{"formula": "indium nitride", "case": "interstitial hydrogen atom", "xc": "a hydrogen-like model (on r²SCAN's band mass)", "remark": "a hydrogen-like estimate", "donor transition level below the conduction band minimum [eV]": 0.00, "distance of the deepest charge transition level from the closer band edge [eV]": 0.00}
{"formula": "HfCuAs2", "sg": "P4/nmm", "xc": "r2SCAN meta-GGA", "volume-specific absorption cross-section σ_abs/V of a small sphere in H₂O (400–700 nm) [μm²/μm³]": 13, "volume-specific absorption cross-section σ_abs/V of a small sphere in H₂O (700–1350 nm) [μm²/μm³]": 4.3}
{"formula": "YIrSi3 (100)", "sg": "I4mm, no. 107", "case": "d_slab = 6.2 Å", "xc": "r2SCAN meta-GGA", "workfunction [eV]": 4.2}
{"formula": "La2Ti2O5Se2", "sg": "C2/m, no. 12", "case": "temp. 300 K", "xc": "r2SCAN meta-GGA", "cubic-to-harmonic force ratio in percent at classical thermal displacements": 16, "four-phonon scattering as a percentage of all scattering of heat-carrying phonons": 13, "percentage contribution of tunneling to thermal conductivity": 11}
{"formula": "alpha-zinc pyrovanadate", "case": "+3% isotropic strain within the (001) plane", "xc": "r²SCAN0", "calculated bandgap energy [eV]": 5.2}
{"formula": "Ca2FeCoB2", "sg": "P-4m2", "xc": "r²SCAN+rVV10", "second-order elastic constant C11 [GPa]": 177, "second-order elastic constant C12 [GPa]": 23.3, "second-order elastic constant C13 [GPa]": 16.9, "second-order elastic constant C33 [GPa]": 71.0, "second-order elastic constant C44 [GPa]": 16.6, "second-order elastic constant C66 [GPa]": 59.6}
{"formula": "InAs0.1875P0.375Sb0.4375/InAs heterojunction (substrate: InAs(001))", "xc": "HSE06 + spin-orbit coupling", "conduction band discontinuity ΔEc (positive if higher in InAs) [eV]": -0.381, "valence band discontinuity ΔEv (positive if higher in InAs0.1875P0.375Sb0.4375) [eV]": 0.338, "calculated energy gap of InAs0.1875P0.375Sb0.4375 [eV]": 0.343, "calculated energy gap of InAs [eV]": 0.300}
{"formula": "P-62m Pd2Si(0001) on Pnma SrZnO2(001)", "xc": "r²SCAN+rVV10 with HSE06 band edges", "remark": "this method failed a lab check: a barrier's change between two metals on one substrate", "φBn [eV]": 0.10, "φBp [eV]": 3.75}